First-principles data

Formula & Method & Remark & φ_Bn [eV] & φ_Bp [eV] \\
\hline
Pd3Sn/c-BN (001) & r²SCAN with HSE06 band edges & this method failed its lab check & 3.40 & 2.38 \\